{"compound": "Ca2Pd4Ga3Sn", "space_group": "P-4m2", "method": "r2SCAN", "colour CIELAB (L*)": 88, "colour CIELAB (a*)": -1, "colour CIELAB (b*)": 12, "colour CIELAB (C*)": 12}
{"compound": "tetragonal Ag4 Au5", "space_group": "No. 139", "method": "r2SCAN", "colour CIELAB (L*)": 92, "colour CIELAB (a*)": -1, "colour CIELAB (b*)": 23, "colour CIELAB (C*)": 23}
{"compound": "orthorhombic Au3 Ca2 Sn1", "space_group": "No. 25", "method": "r2SCAN", "colour CIELAB (L*)": 74, "colour CIELAB (a*)": 2, "colour CIELAB (b*)": -3, "colour CIELAB (C*)": 4}
{"compound": "tetragonal Ge1 Rh1 Zn1", "space_group": "No. 129", "method": "r2SCAN", "colour CIELAB (L*)": 67, "colour CIELAB (a*)": 6, "colour CIELAB (b*)": -5, "colour CIELAB (C*)": 8}
{"compound": "cubic Nb2 V1 W1", "space_group": "No. 225", "method": "r2SCAN", "colour CIELAB (L*)": 79, "colour CIELAB (a*)": -1, "colour CIELAB (b*)": 2, "colour CIELAB (C*)": 2}
{"compound": "Pd2ZnBi", "space_group": "P4/mmm", "method": "r2SCAN", "colour CIELAB (L*)": 83, "colour CIELAB (a*)": 3, "colour CIELAB (b*)": 3, "colour CIELAB (C*)": 4}
{"compound": "TaPdPt4", "space_group": "C2/m", "method": "r2SCAN", "colour CIELAB (L*)": 81, "colour CIELAB (a*)": 2, "colour CIELAB (b*)": -1, "colour CIELAB (C*)": 2}
{"compound": "BaY4S6", "space_group": "Cmcm", "method": "r2SCAN", "colour CIELAB (L*)": 41, "colour CIELAB (a*)": 5, "colour CIELAB (b*)": -8, "colour CIELAB (C*)": 10}
{"compound": "tetragonal Ag1 Au1 In1", "space_group": "No. 107", "method": "r2SCAN", "colour CIELAB (L*)": 87, "colour CIELAB (a*)": 4, "colour CIELAB (b*)": 2, "colour CIELAB (C*)": 4}
{"compound": "hexagonal Al3 Ca2 Rh1", "space_group": "No. 194", "method": "r2SCAN", "colour CIELAB (L*)": 78, "colour CIELAB (a*)": 3, "colour CIELAB (b*)": -4, "colour CIELAB (C*)": 5}
{"compound": "orthorhombic Ag1 Au2 Sr3", "space_group": "No. 65", "method": "r2SCAN", "colour CIELAB (L*)": 70, "colour CIELAB (a*)": -4, "colour CIELAB (b*)": 2, "colour CIELAB (C*)": 5}
{"compound": "Ca2NiRuGe2", "space_group": "P-4m2", "method": "r2SCAN", "colour CIELAB (L*)": 73, "colour CIELAB (a*)": 4, "colour CIELAB (b*)": 6, "colour CIELAB (C*)": 7}
{"compound": "orthorhombic As1 Ca1 Ga1", "space_group": "No. 62", "method": "r2SCAN", "colour CIELAB (L*)": 72, "colour CIELAB (a*)": -1, "colour CIELAB (b*)": 0.00, "colour CIELAB (C*)": 1}
{"compound": "Zr2ZnIn", "space_group": "P4/mmm", "method": "r2SCAN", "colour CIELAB (L*)": 74, "colour CIELAB (a*)": -1, "colour CIELAB (b*)": -1, "colour CIELAB (C*)": 2}
{"compound": "ZrPdZn", "space_group": "Immm", "method": "r2SCAN", "colour CIELAB (L*)": 81, "colour CIELAB (a*)": 1, "colour CIELAB (b*)": 2, "colour CIELAB (C*)": 2}
{"compound": "orthorhombic Al3 Mn1 Rh4", "space_group": "No. 47", "method": "r2SCAN", "colour CIELAB (L*)": 76, "colour CIELAB (a*)": 0.00, "colour CIELAB (b*)": 3, "colour CIELAB (C*)": 3}